orthorhombic CaMgIn2 (Pnma, #62)
functional: DFT (r2SCAN)
ρλ product along the least favorable axis: 37.0 ×10⁻¹⁶ Ω m²

monoclinic K3NaZr2O6 (C2/m, #12)
functional: DFT (r2SCAN)
K 3p orbital occupancy per atom: 6.0
DOS-weighted average of E − E_VBM over occupied K 3p states: -12.08 eV
Zr 4d orbital occupancy per atom: 1.8
DOS-weighted average of E − E_VBM over occupied Zr 4d states: -2.25 eV
O 2p orbital occupancy per atom: 5.1
DOS-weighted average of E − E_VBM over occupied O 2p states: -1.26 eV

KHg4Bi3 (P4/mmm)
functional: PET-OMat-S (machine-learned potential)
mean atomic volume: 34 A^3/atom

CoPt(101)/Nb4AlC3(0001) stack
functional: r2SCAN+rVV10
work per unit area to separate the interface into two free surfaces: 4.82 J m⁻²
shortest interatomic distance across the interface: 2.54 angstrom
work function of CoPt minus that of Nb4AlC3: 0.43 eV

orthorhombic BaFeN3 (Amm2, #38)
functional: DFT (r2SCAN)
crystallographic density Dx: 4.58 g/cm³
energy above the lowest-energy combination of other phases: 272 meV per atom
atomization energy per atom: 4.48 eV atom⁻¹

Ca6GeO8 (Fm-3m), at 300 K
functional: DFT (r2SCAN)
cubic-to-harmonic force ratio in percent at classical thermal displacements: 15
percentage contribution of four-phonon processes to the scattering of heat-carrying phonons: 4
percentage of κ_lat carried by phonon coherences: 6

trigonal Cs3Ca2InCl9 (P-3m1, #164)
functional: r2SCAN+rVV10
hole eff. mass (ab plane): 6.3 m₀
hole mass parallel to the c-axis: 36 m₀

Ca2TaNbN4 (P2/m)
functional: DFT (r2SCAN)
formation energy from the elements: -1.4 eV atom⁻¹

trigonal Ta2MoCo8Ni (P3m1, #156)
functional: DFT (r2SCAN)
magnetization M: 1.2 μB per atom

trigonal RbSr2GdSn12O16 (P3, #143)
functional: DFT (r2SCAN)
mean atomic volume: 19 A^3/atom

Al20.9Si16.4O59.5N3.1 glass
functional: r2SCAN+rVV10
remark: a learned potential made the glass
ε∞: 2.59
εs: 6.60

tetragonal NdMgSi2 (I41/amd, #141)
functional: DFT (r2SCAN)
real part of the dielectric function at 633 nm: 3.8
absorptive part ε2 of the complex permittivity for 633 nm light: 22

orthorhombic Li3OsBr8 (C222, #21)
functional: r2SCAN+rVV10 shifted to the HSE06 gap
static index of refraction (electronic only): 2.61
ε∞: 6.81
index of refraction at 589 nm: 1.83
birefringence Δn at long wavelengths: 0.388
589 nm birefringence: 0.662
lowest photon energy with direct absorption coefficient α_dir ≥ 1 μm⁻¹: 0.87 eV

orthorhombic GeB3 (010) (Imma, #74), top layer half a layer of Ge, then Ge
functional: DFT (r2SCAN)
Ge surface-atom displacement along the outward normal, referenced to the slab center: -0.68 angstrom

monoclinic Sr2RuAuZn6 (C2/m, #12)
functional: PET-MAD-S 1.6 (machine-learned potential)
remark: doubtful
Voigt–Reuss–Hill shear modulus: 17.47 GPa
aggregate Young's modulus Y (VRH): 47.95 GPa
Poisson's ratio (Voigt–Reuss–Hill average): 0.373
longitudinal sound speed in the polycrystalline material: 3.633 km s⁻¹
S-wave velocity of the polycrystalline material: 1.636 km s⁻¹
θD from the mean sound velocity: 196.0 K

BiCuSeO (P4/nmm), +0.75% biaxial strain in the (001) plane
functional: DFT-PBEsol
min. optical phonon freq. at Γ (imag. as negative): 49.43 cm⁻¹

arsenene/GaSe heterobilayer
functional: r2SCAN+rVV10 with HSE06 band edges
conduction band offset Ec(arsenene) − Ec(GaSe): -0.197 eV

orthorhombic CuZnPdO4 (Imma, #74)
functional: r2SCAN+U
mean net atomic charge of Cu from Bader analysis: 1.23 e
mean net atomic charge of Zn from Bader analysis: 1.35 e
mean net atomic charge of Pd from Bader analysis: 1.50 e
mean net atomic charge of O from Bader analysis: -1.02 e

hexagonal Ir3Zn (P-6m2, #187)
functional: DFT-PBEsol
remark: without LO-TO splitting
highest phonon wavenumber at q = 0 (without LO–TO splitting): 240 cm⁻¹

Pb(001) coating on ZrO2(−111) (baddeleyite structure)
functional: r2SCAN+rVV10
remark: this method failed a lab check: a work of adhesion's change between two substrates
reversible work per unit area to separate the interface into two free surfaces: 0.44 J m⁻²
adhesion energy Wad (capped at twice the metal's surface energy): 0.44 J m⁻²
Young–Dupré contact angle: 93 degrees

tetragonal BeSiN2 (P41212, #92)
functional: DFT (r2SCAN)
EST (hole): 0.06 eV
hole polaron level above the VBM: 1.08 eV

monoclinic AgTa(PO4)2 (C2/m, #12)
functional: DFT (r2SCAN)
r2SCAN band gap without spin-orbit coupling: 2.68 eV

rhombohedral AuGaO2 (R-3m, #166), p-type conduction
functional: r2SCAN+SOC
remark: The undoped crystal's own electrons and holes change the coefficient by 10 μV/K or more up to 10¹⁸ per cm³ at 300 K, up to 10²⁰ at 600 K and up to 10²⁰ at 900 K, and the second set's often at heavier doping and lower temperature too. Those values hang on the gap, and on giving electrons and holes the same relaxation time. r2SCAN usually makes a gap too narrow. HSE06 gives these bands a gap of 0.94 eV
Seebeck coefficient at 900 K and a carrier concentration of 1e+18 cm⁻³: 49 μV/K
Seebeck coefficient at 900 K and a carrier concentration of 1e+19 cm⁻³: 78 μV/K
Seebeck coefficient at 900 K and a carrier concentration of 1e+20 cm⁻³: 247 μV/K
Seebeck coefficient at 900 K and a carrier concentration of 1e+21 cm⁻³: 181 μV/K

ScAgSn (P-62m), holes
functional: HSE06+SOC
largest ratio of power factor to scattering time at 300 K: 3.4 ×10¹⁰ W/(m K² s)
largest ratio of power factor to scattering time at 600 K: 8.2 ×10¹⁰ W/(m K² s)
largest ratio of power factor to scattering time at 900 K: 14 ×10¹⁰ W/(m K² s)